Calculated properties

Cr1 F6 K2 Na1 (Fm-3m)
functional: r2SCAN+U
nearest-neighbour Cr–F distance: 1.91 angstrom
nearest-neighbour Na–F distance: 2.21 angstrom
nearest-neighbour K–F distance: 2.92 angstrom